DFT results

Formula & Space group & Method & net magnetization [Bohr magnetons per atom] \\
\hline
InGaS3 & Cmc21 & r²SCAN+rVV10 & 0.00 \\